| Compound | Space group | Method | Result |
|---|---|---|---|
| BSe | Fmm2 | optPBE-vdW | cell volume V 274.8 Å³; number of formula units Z 8 |
| Ag2SnTe3 | Cmc2_1, orthorhombic | HSE06 hybrid DFT | cell volume V 812.6 Å³; number of formula units Z 4 |
| Pt7Sb | Fm-3m, cubic | DFT (PBEsol) | cell volume V 500.7 Å³; number of atoms in the cell 32; volume per atom 15.65 Å³ |
| BiSnS2 | R-3m, rhombohedral | r2SCAN meta-GGA | cell volume V (hexagonal axes, Z = 3) 297.4 Å³; volume per atom 24.78 Å³ |
| rhombohedral LaAlO3 | - | PET-OMat-S (machine-learned potential) | cell volume V (hexagonal axes) 334.2 Å³; number of formula units Z 6; volume per atom 11.14 Å³ |
| Cu2SiTe3 | Imm2, orthorhombic | r2SCAN+rVV10 | cell volume V 307.7 Å³; number of atoms in the cell 12 |
| Zn2Si | R-3m, rhombohedral | HSE06 hybrid DFT | cell volume V (hexagonal axes, Z = 6) 299.8 Å³ |
| PtCu15 | P-6m2, hexagonal | EAM (force field) | cell volume V 190.4 Å³; number of atoms in the cell 16 |
| gittinsite (CaZrSi2O7) | - | DFT (PBEsol) | cell volume V 272.4 Å³; number of atoms in the cell 22 |
| TaNb2VO8 | P-1, triclinic | CHGNet 0.3.0 (machine-learned potential) | cell volume V 145.8 Å³; number of formula units Z 1 |
| HfGeSiO6 | P2, monoclinic | DFT (PBE) | cell volume V 165.3 Å³; number of formula units Z 1 |
| Co4Hf4Si7 | I4/mmm, tetragonal | PET-MAD-S 1.6 (machine-learned potential) | cell volume V (60 atoms) 817.4 Å³; volume per atom 13.62 Å³ |
| KPbTa2O6 | Fm-3m, cubic | r2SCAN meta-GGA | cell volume V 521.8 Å³; number of atoms in the cell 40 |
| Cu2InAlO4 | C2/m, monoclinic | SevenNet-l3i5 (machine-learned potential) | cell volume V 194.9 Å³; number of formula units Z 2 |
| Ti3VO6 | R3, rhombohedral | rev-vdW-DF2 | cell volume V (hexagonal axes) 308.6 Å³; number of atoms in the cell 30; volume per atom 10.29 Å³ |
| α-GaTe | - | SevenNet-l3i5+D3(BJ) (machine-learned potential) | cell volume V (Z = 12) 692.5 Å³; volume per atom 28.86 Å³ |
| diopside (CaMgSi2O6) | C2/c | r2SCAN meta-GGA | cell volume V 438.0 Å³; number of formula units Z 4 |
| La3Au | P4/mmm | r2SCAN meta-GGA | cell volume V 126.0 Å³; number of formula units Z 1 |
| Ir2O3F | P-1, triclinic | r2SCAN meta-GGA | cell volume V (12 atoms) 137.4 Å³ |
| MgPb3SnS5 | R3m, rhombohedral | PET-MAD-S 1.6 (machine-learned potential) | cell volume V (hexagonal axes, Z = 3) 734.9 Å³; volume per atom 24.50 Å³ |
| LiEuPt2P2 | P-3m1 | r2SCAN meta-GGA | cell volume V (6 atoms) 101.5 Å³ |
| NbP | P-6m2, hexagonal | PBE+rVV10L | cell volume V (Z = 1) 31.80 Å³ |
| ZrSiO4 | P2_12_12, orthorhombic | rigid-ion Morse (force field) | cell volume V 126.4 Å³; number of atoms in the cell 12 |
| Mg8Al | I4/mmm, tetragonal | r2SCAN+rVV10 | cell volume V (18 atoms) 390.4 Å³; volume per atom 21.69 Å³ |